Calculations on B₆P [R3̄m, rhombohedral] with B3LYP yield a unit-cell volume (hexagonal axes, 42 atoms) of 368.8 Å³ and a volume per atom of 8.780 Å³.